| formula | symmetry | theory | remark | result |
|---|---|---|---|---|
| rhombohedral Cu3F12PdRb2 | R-3m | r²SCAN | - | calculated minimum direct band gap 1.26 eV |
| C3H5N7O7 | Pc | HSE | - | calculated minimum direct band gap 3.64 eV; calculated band gap with SOC 3.63 eV |
| AgV2O6 | C2/c | HSE | - | calculated minimum direct band gap 1.87 eV |
| FeOCl-type INTi | - | HSE | - | calculated minimum direct band gap 0.44 eV; calculated band gap with SOC 0.37 eV |
| monoclinic CeLa2O6Rb2 | C2/m | HSE | - | calculated minimum direct band gap 4.36 eV; calculated band gap with SOC 4.21 eV; calculated minimum vertical band gap in the presence of SOC 4.21 eV |
| monoclinic C4H6N4O | P2_1/c | HSE | - | calculated minimum direct band gap 4.69 eV; calculated band gap with SOC 4.61 eV |
| triclinic Rb2W2O3(O2)4·3H2O | P-1 | HSE | - | calculated minimum direct band gap 4.85 eV |
| Ag2SiF6 | C2/m | HSE | - | calculated minimum direct band gap 4.76 eV; calculated band gap with SOC 4.44 eV; calculated minimum vertical band gap in the presence of SOC 4.64 eV |
| monoclinic CrF3H6N2 | C2/m | HSE | - | calculated minimum direct band gap 5.35 eV |
| tetragonal HgMgS4Zn2 | I-42m | r²SCAN | - | calculated minimum direct band gap 2.06 eV |
| trigonal CErF2Tb | P3m1 | HSE | 4f levels left out | calculated minimum direct band gap 2.10 eV |
| rhombohedral MnNiS2 | R-3m | r2SCAN+rVV10 | - | calculated minimum direct band gap 1.08 eV |
| triclinic I4K2O20U3 | P-1 | HSE | - | calculated minimum direct band gap 4.06 eV |
| double perovskite AlCa2O6Ta | - | r²SCAN | - | calculated minimum direct band gap 4.85 eV; calculated band gap with SOC 4.68 eV |
| orthorhombic AgF4Fr | Immm | HSE | - | calculated minimum direct band gap 3.90 eV; calculated band gap with SOC 3.66 eV; calculated minimum vertical band gap in the presence of SOC 3.66 eV |
| orthorhombic O2Sb2Sr5 | Ima2 | HSE | - | calculated minimum direct band gap 2.04 eV; calculated band gap with SOC 1.80 eV; calculated minimum vertical band gap in the presence of SOC 1.86 eV |